Calculated properties

When orthorhombic AlSiCN (space group Pmn2_1) is calculated with derived from r2SCAN, and from the RPA on the lowest face (on RPBE's orbitals, with r2SCAN's relaxation), the Griffith fracture toughness K_Ic from the RPA surface energy is 1.362 MPa √m.